Simulation summary

Crystal	Space group	System	Method	Result
CuInGaPSe2	Imm2	temperature: 300	Boltzmann equation in PET-MAD, on a structure that the potential relaxed and DFT didn't	coherence (tunnelling) conductivity normalised to total κL at 300 K (BTE, MLIP force constants) 1.01 %; Γ_4ph/Γ_total of heat-carrying modes (300 K, BTE, ML potential) 16.2 %; phonon mean free path at 50% cumulative lattice thermal conductivity at 300 K (BTE, machine-learning potential) 165.7 nm; a-axis lattice thermal conductivity at 300 K (BTE, machine-learned potential) 8.81 W/m·K; κ_lat along the b axis at 300 K from the phonon Boltzmann equation with a machine-learned potential 8.79 W/m·K; lattice thermal conductivity κL in the c direction at 300 K from the phonon BTE with a machine learning interatomic potential 5.92 W/m·K
C2O12P2Sn4	P21/c	-	DFT-r2SCAN	volume 15 A^3/atom